Simulation summary

LAK gives Ca2RuBiO6 (space group C2/m) (remark: another spin order may be lower) a total magnetic moment per formula unit of 3.0 μB.
r2SCAN meta-GGA gives Fe2Ca9N8 (space group C2/m) a magnetic moment of 0.00 μB/formula unit.
r2SCANh gives Sr2LaFeO6 (space group Fm-3m) (remark: not the ground state) a magnetic moment of 3.0 μB/formula unit.
r2SCAN+U gives VTiO3 (space group R-3) a magnetic moment of 0.00 μB/formula unit.
r2SCAN meta-GGA gives Lu11Y11Ag2O36 (space group P1) a magnetic moment of 0.00 μB/formula unit.
r2SCAN meta-GGA predicts that PbPdNd2 (space group P21/m) (remark: 4f moments left out) has a total magnetic moment per formula unit of 0.00 μB.
r2SCAN meta-GGA predicts that Na2MnF6 (space group Fm-3m) (remark: another spin order may be lower) has a magnetic moment of 3.00 μB/formula unit.
r2SCAN+rVV10 predicts that Ru3YSi2 (space group Cccm) (remark: the magnetic order is undecided) has a net magnetic moment of 0.77 μB/formula unit.
r2SCAN+U predicts that MnZnSiO5 (space group P-1) has a net moment per formula unit of 0.00 μB.
r2SCAN+rVV10 gives Ta5VRhSb (space group Pmm2) (remark: another spin order may be lower) a total spin moment per formula unit of 1.55 μB.
r2SCAN meta-GGA predicts that Si2HfVN4 (space group R3m) (remark: another spin order may be lower) has a net moment m per formula unit of 2.12 Bohr magnetons.
r2SCAN+rVV10 predicts that Sc2Si5Sb3 (space group P21/m) has a magnetic moment of 0.00 μB/formula unit.
r2SCAN+rVV10 predicts that VMnO4 (space group P21/c) has a magnetic moment of 4.00 μB per formula unit.
DFT (PBEsol) gives InTe (space group I4/mcm) a net moment of 0.00 μB/formula unit.
r2SCAN meta-GGA gives SnNi2Er (space group Fm-3m) (remark: 4f moments left out) a magnetic moment of 0.00 μB per formula unit.
r2SCAN meta-GGA gives Bi4Ca5Sr3 (space group P4mm) a total spin moment of 0.00 μB per formula unit.
r2SCAN+rVV10 predicts that Ca2AsI (space group R-3m) has a total spin moment per formula unit of 0.00 μB.
r2SCAN meta-GGA predicts that Mn3Ta2Ti3 (space group Immm) has a total spin moment of 3.35 μB per formula unit.
DFT-LDA gives PdCo (space group R-3m) a magnetic moment per formula unit of 2.03 μB.
r2SCAN+U gives FeP2TeO8 (space group P-1) a magnetic moment per formula unit of 0.00 μB.
r2SCAN meta-GGA predicts that In4S3 (space group C2/m) has a total spin moment of 0.00 μB/formula unit.
r2SCAN meta-GGA gives Au3Ni2Y (space group F-43m) a net moment per formula unit of 0.00 μB.
HSE06 hybrid DFT gives Zn2As2O7 (space group Fd-3m) a net moment of 0.00 μB/formula unit.
HSE06 hybrid DFT predicts that Cu2Al2Te3Se (space group C2) has a net moment m per formula unit of 0.00 Bohr magnetons.
r2SCAN meta-GGA gives Au3Pt4Mn2Fe3 (space group P2/m) (remark: another spin order may be lower) a magnetic moment of 12.41 μB per formula unit.
r2SCAN meta-GGA gives InLu3O6 (space group R-3) a magnetic moment of 0.00 μB/formula unit.
r2SCAN meta-GGA predicts that Pm2O3 (space group Ia-3) (remark: 4f moments left out) has a net moment per formula unit of 0.00 μB.
DFT-LDA predicts that IrFe3Ti4 (space group P4/mmm) has a magnetic moment of 0.25 μB/formula unit.
DFT (PBE) gives Zr3Mo2CrN6 (space group P3m1) (remark: not the ground state) a magnetic moment of 2.13 μB per formula unit.
r2SCAN meta-GGA gives LiRhSi (space group Pnma) a total magnetic moment of 0.00 μB per formula unit.
r2SCAN meta-GGA predicts that Co2Sr7O10 (space group Imm2) (remark: the magnetic order is undecided) has a magnetic moment of 4.93 μB per formula unit.
r2SCAN meta-GGA predicts that Ir4KSi3 (space group P4/mmm) has a net moment m per formula unit of 0.00 Bohr magnetons.